Task: estimate the r2SCAN result for Ti2Cr3Co intermetallic (R-3m).
Answer: resistivity times mean free path along worst axis 13.6 ×10⁻¹⁶ Ω m² and spin polarisation of current 23 %

Q: What does r2SCAN give for Ti2Ni2Zn3 intermetallic (R-3m)?
A: The resistivity times mean free path along worst axis is 33.6 ×10⁻¹⁶ Ω m².

Task: estimate the r2SCAN result for the praseodymium scandium silicide PrScSi (I4/mmm).
Answer: resistivity times mean free path along worst axis 65.7 ×10⁻¹⁶ Ω m² and spin polarisation of current 57 %

Task: estimate the r²SCAN+rVV10 result for the barium lanthanum sulfide BaLa3S4 (P6_3/mmc).
Answer: resistivity times mean free path along worst axis 32.2 ×10⁻¹⁶ Ω m²

Q: What does r2SCAN give for HfTiRu intermetallic (Amm2)?
A: The resistivity times mean free path along worst axis is 19.3 ×10⁻¹⁶ Ω m².

Task: estimate the r2SCAN result for the vanadium boride V3B4 (Immm).
Answer: resistivity times mean free path along worst axis 10.8 ×10⁻¹⁶ Ω m²

Task: estimate the r2SCAN result for Ta2ZnGa2Al3 intermetallic (P-4m2).
Answer: resistivity times mean free path along worst axis 25.8 ×10⁻¹⁶ Ω m²

Q: What does r2SCAN give for SrCaPd4Sn2 intermetallic (P-6m2)?
A: The resistivity times mean free path along worst axis is 21.6 ×10⁻¹⁶ Ω m².

Q: What does r2SCAN give for the yttrium nickel tin germanide Y2Ni4SnGe3 (P-4m2)?
A: The resistivity times mean free path along worst axis is 14.6 ×10⁻¹⁶ Ω m².